When InB5N3P3 (space group Cm) is calculated with r2SCAN meta-GGA, the mean distance from the In site to its 5 nearest neighbours is 2.765 Å.